Within LDA, OPb3Sn (Pm-3m) (remark: doubtful: it includes the strain energy of another functional's geometry) is found to have a formation energy per atom of -0.38 eV atom⁻¹. Within r²SCAN, Al3CuIrNi (P4mm) is found to have a lowest ω_opt(Γ) (< 0 if imaginary) of 110.7 cm^-1. The (11-1) facet of ordered CuAlTe1.5S0.5 (C2) (outermost layer CuAlTeS, subsurface Cu, from the bulk band edges) was studied in HSE06, where its surface electron affinity χ equals 3.55 eV. a film of ScNi2 (100) (Fd-3m) on AuSn4 (010) (Ccce) was studied in r2SCAN+rVV10, where its separation work equals 2.69 J m⁻², its shortest film–substrate distance equals 2.46 Å and its contact potential difference V_CPD equals 0.10 eV.